First-principles data

Task: estimate the DFT (PBEsol) result for palladium diantimonide [Pa-3, cubic].
Answer: logarithmic average phonon frequency ω_log 11.0 meV and electron–phonon coupling constant times mean square phonon energy 60 meV²